Calculated properties

Y2MgPt4Si3 (P-4m2, no. 115); DFT (r2SCAN); DOS at EF with SOC 0.45 per eV per atom; cohesion energy calculated with SO coupling 5.55 eV atom⁻¹
Ta5Nb2Co6 (R-3m); DFT (r2SCAN); DOS at EF with SOC 1.00 per eV per atom; cohesion energy calculated with SO coupling 6.14 eV atom⁻¹